DFT results

According to DFT (r2SCAN), ordered Hf0.5Zr0.5O2 [P-4m2] has a volume of the conventional unit cell (6 atoms) of 66.72 Å³. According to r²SCAN+U, Fe2Ti2O7 [P-1] has a volume of the conventional unit cell (Z = 2) of 230.8 Å³. At the DFT-PBE level, NaFe3AlSi [Immm] shows a volume of the conventional unit cell (Z = 4) of 353.5 Å³. According to DFT (r2SCAN), C2 Ge1 Hf4 Si1 [P-6m2] has a volume of the conventional unit cell of 125.1 Å³ and a number of atoms in the cell of 8. At the rVV10 level, Ge1 Te1 Zn1 [P3m1] shows a volume of the conventional unit cell of 74.06 Å³, a number of atoms in the cell of 3 and a volume per atom of 24.69 Å³. According to hybrid DFT (HSE06), Al2 O9 Rh4 [P-3c1] has a volume of the conventional unit cell of 293.7 Å³, a number of formula units Z of 2 and a volume per atom of 9.790 Å³. At the PET-OMAD-S (machine-learned potential) level, Al4 Mo1 Ru1 [Cmmm] shows a volume of the conventional unit cell (Z = 2) of 172.2 Å³. According to hybrid DFT (HSE06), Nb3TaCo4Si4 [Pmm2] (remark: doubtful) has a volume of the conventional unit cell of 170.1 Å³ and a number of formula units Z of 1. According to r²SCAN+rVV10, RbReCl4 [Cmcm] has a volume of the conventional unit cell of 1853 Å³ and a number of atoms in the cell of 72. At the hybrid DFT (HSE06) level, Ge1 Mg1 Se3 [R-3] shows a volume of the conventional unit cell (hexagonal axes, Z = 6) of 670.1 Å³. According to r²SCAN+rVV10, SrLaAgS3 [Pnma] has a volume of the conventional unit cell (24 atoms) of 589.7 Å³. According to r²SCAN+rVV10, LaFeGe [P4/nmm] has a volume of the conventional unit cell of 121.5 Å³ and a number of formula units Z of 2. At the r²SCAN0 level, Pb1 S2 [I4/mcm] shows a volume of the conventional unit cell of 282.7 Å³ and a number of atoms in the cell of 12. According to HSE06+D3, Ba1 Ge1 P2 [I-42d] has a volume of the conventional unit cell of 390.4 Å³, a number of formula units Z of 4 and a volume per atom of 24.40 Å³. According to rigid-ion Morse (force field), ZrSnGe4Si2O16 [Cm] has a volume of the conventional unit cell of 472.2 Å³ and a number of atoms in the cell of 48. According to PET-OMat-S (machine-learned potential), Ag4 Al1 Zn5 [P4/mmm] has a volume of the conventional unit cell (10 atoms) of 161.9 Å³.